cubic RbBH4 (F-43m); r2SCAN+rVV10; bulk modulus: 16 GPa; vs lab value: RbBH4 (Fm-3m): bulk modulus 14.5 GPa
InAl2BiSb2 (P3m1); r2SCAN+rVV10; bulk modulus: 50 GPa
ordered Zr0.5Ti1.5Co (Cmcm); r2SCAN; bulk modulus: 141 GPa
YPtGa (Pnma); r2SCAN; bulk modulus: 122 GPa
VMn5Ga4 (P4/mmm); r2SCAN; bulk modulus: 83 GPa
SrLi2Pt (Cmcm); PET-OMat-S (machine-learned potential); bulk modulus: 31 GPa
Ti2Ga (P6_3/mmc); r2SCAN; bulk modulus: 119 GPa
CaCu4Zn2 (I4/mmm); PET-OMat-S (machine-learned potential); bulk modulus: 85 GPa
Hf2MnPt9 (P4/mmm); SevenNet-l3i5 (machine-learned potential); bulk modulus: 212 GPa
Ba3Al2O6 (I4/mmm); r2SCAN+rVV10; bulk modulus: 117 GPa
Mg5VO6 (P2/m); r2SCAN+U; bulk modulus: 170 GPa
Fe5NiGa2 (I4/mmm); PET-OMat-S (machine-learned potential); bulk modulus: 136 GPa
La6CoRuIn2 (Fm-3m); r2SCAN; bulk modulus: 48 GPa
Mg2InPN4 (Pmn2_1); r2SCAN; bulk modulus: 157 GPa
NaZrS2 (R-3m); r2SCAN; bulk modulus: 65 GPa
BaSrAgZn (R3m); PBEsol; bulk modulus: 19 GPa
Rb2Pd3S4 (Fddd); r2SCAN; bulk modulus: 26 GPa
In2Ga2Al2AsN5 (C2); PET-MAD-S 1.6 (machine-learned potential); bulk modulus: 147 GPa
η-TiNi3; AM05; bulk modulus: 214 GPa
MgZnTi2O6 (R3); r2SCAN; bulk modulus: 186 GPa
CoIrSn4 (P4/mmm); r2SCAN; bulk modulus: 117 GPa
Ti4Cu2AlPt3 (Amm2); PET-OMat-S (machine-learned potential); bulk modulus: 156 GPa
Sc2HfPt3 (Immm); r2SCAN; bulk modulus: 154 GPa
Zr4IrZn3 (Pmmm); r2SCAN; bulk modulus: 130 GPa